Task: estimate the r2SCAN result for cubic Laves phase LaAl2.
Answer: strongest Raman line 108 cm-1

Task: estimate the r²SCAN+U result for MnNbO4 in I41md, no. 109.
Answer: density 5.22 g/cm³ and energy above competing phases 24 meV/atom
As measured, MnNbO4 (rutile, P42/mnm) has a density of 5.02 g/cm³ (293 K, pycnometry).

Q: What does r²SCAN+rVV10 give for TlErP2Se6 in P21 (at 300 K)?
A: The lattice thermal conductivity (a) is 0.83 W/(m K), the lattice thermal conductivity (b) is 0.80 W/(m K) and the lattice thermal conductivity (c) is 0.45 W/(m K).

Task: estimate the r²SCAN+U result for a neutral oxygen monovacancy in Y2Co(SO4)2(TeO3)2 in P-1, no. 2 (Wyckoff position 2i (0.13, 0.77, 0.93), O-rich limit).
Answer: change of net moment 0.0 μB

Q: What does PBEsol+D3(BJ) give for CH4 in I-43m (at 1.5 GPa)?
A: The lowest optical phonon at the zone centre (negative if imaginary) is 232.7 cm⁻¹.

Task: estimate the PBEsol result for W2IrCo in I4/mmm.
Answer: lowest optical phonon at the zone centre (negative if imaginary) 138.6 cm⁻¹, resistivity from phonons at 300 K (in the basal plane) 7.825 μΩ cm, resistivity from phonons at 300 K (along c) 8.686 μΩ cm, electron-phonon coupling constant λ 0.328 and electrons' mean free path at 300 K 11.48 nm

Task: estimate the r2SCAN result for VNi6Sn in P4/mmm, no. 123.
Answer: permittivity at 633 nm (ε1) -8.9 and permittivity at 633 nm (ε2) 31

Task: estimate the PBEsol result for Ba2SiSe2S3 in Cm.
Answer: volume 27.4 Å³ per atom